Computed values

NdPt2B in P6222 by r²SCAN → compression modulus 154 GPa
Cu3VSe2S2 in Cmm2 by r²SCAN with spin–orbit coupling (remark: The undoped crystal's own electrons and holes change the coefficient by 10 μV/K or more up to 10¹⁸ per cm³ at 900 K, and the second set's often at heavier doping and lower temperature too. Those values hang on the gap, and on giving electrons and holes the same relaxation time. r2SCAN usually makes a gap too narrow. HSE06 gives these bands a gap of 1.77 eV) → intrinsic Seebeck coefficient at 600 K 557 μV K⁻¹, intrinsic Seebeck coefficient at 900 K 452 μV K⁻¹
BaAu4Al in C2/m by r²SCAN → reflectivity at 450 nm 54 %, reflectivity at 550 nm 57 %, reflectivity at 633 nm 59 %, reflectivity at 650 nm 60 %
LiHfNO in Pmmn by r²SCAN → conduction-band effective mass 0.60 m_0
Mg2TiWN4 in I-4m2 by r²SCAN → compression modulus 254 GPa
LiW8Si16N32 in Cm by r²SCAN → net magnetization 0.0 μ_B/atom
AuGe2 in Pnnm by r²SCAN → stiffness matrix element C11 123 GPa, stiffness matrix element C12 60.5 GPa, stiffness matrix element C13 105 GPa, stiffness matrix element C22 215 GPa, stiffness matrix element C23 51.0 GPa, stiffness matrix element C33 95.2 GPa
Pd8ZnAs2 in Cm by r²SCAN → stiffness matrix element C46 2.0 GPa